[r2SCAN] NaCaSi₂ (Cmcm): total magnetic moment per atom = 0.00 μB per atom
[r2SCAN+U] Ba₅Y₈Ni₄O₂₁ (I4/m): total magnetic moment per atom = 0.11 μB per atom
[r2SCAN] Mg15Fe (P-6m2): total magnetic moment per atom = 0.00 μB per atom
[TASK] CaCuFeGe2 (I-4m2) (remark: not the ground state): total magnetic moment per atom = 0.61 μB per atom
[r2SCAN] Mn₂WAl (Fm3̄m): total magnetic moment per atom = 1.29 μB per atom
[r2SCAN] Cs₄PuF₇ (C2/m): total magnetic moment per atom = 0.42 μB per atom
[r2SCAN+rVV10] RbTlGeS₃ (C2/m): total magnetic moment per atom = 0.00 μB per atom
[r2SCAN] WFe5Ir6 (Immm): total magnetic moment per atom = 0.00 μB per atom